With DFT-PBEsol, we obtain for Al₄Pt₄Ba (I4/m) a bulk modulus B of 114 GPa. Calculations on C₈H₈BrNO₄S (P-1) with r2SCAN+SOC yield a r²SCAN bandgap including SOC of 3.87 eV.